IrCu7 [Fm-3m, No. 225], Cu_Ir⁰ center, supercell size: 32 atoms, chemical potential limit: Cu-rich by r²SCAN → defect formation energy 0.1 eV
ZrSc3N4 [Pm-3m, No. 221], V_Sc⁰ center, supercell size: 32 atoms, reference: pure elements by PBEsol → defect formation energy 6.3 eV
Sc3In2AlN6 [P-3m1, No. 164], V_In⁰ center, supercell size: 36 atoms, reference: pure elements by PBEsol (remark: doubtful) → defect formation energy 4.8 eV
Ra4HfZr2TaO12 [P4/mmm], neutral O vacancy, O-rich by r²SCAN → defect formation energy 7.1 eV
La5Pd2Au [I4/mcm, No. 140], Pd_Au⁰ center, supercell size: 32 atoms, reference: pure elements by HSE06 (remark: doubtful: it includes the strain energy of another functional's geometry) → defect formation energy -0.1 eV
In3Al5PAs7 [Pm, No. 6], P_i⁰ center, supercell size: 32 atoms, reference: pure elements by SCAN (remark: doubtful: it includes the strain energy of another functional's geometry) → defect formation energy 3.1 eV
MoAlB MAB phase, V_Al⁰ center, Al-rich regime by r²SCAN → defect formation energy 1.3 eV
La2RuFeSi4 [Amm2], neutral Ru vacancy, 32-atom cell, from the pure elements by r²SCAN (remark: doubtful: it includes the strain energy of another functional's geometry) → defect formation energy 2.2 eV
Ti5Pt3 [P63/mcm, No. 193], Pt_Ti⁰ center (15-fold site), supercell size: 32 atoms, chemical potential limit: Ti-rich by rVV10 (remark: doubtful: it includes the strain energy of another functional's geometry) → defect formation energy 1.5 eV
Hf2Zr5NbN8 [P2/m, No. 10], Nb_Zr⁰ center (site 2 of 2), supercell size: 32 atoms, reference: pure elements by PET-OMat-S (machine-learned potential) → defect formation energy 1.7 eV
NiNbO4 [I41md, No. 109], V_Nb⁰ center, supercell size: 36 atoms, reference: pure elements by PBEsol (remark: doubtful) → defect formation energy 13.7 eV
L10 PdZn [P4/mmm], neutral Zn vacancy, Zn-rich by r2SCAN+rVV10 → defect formation energy 1.7 eV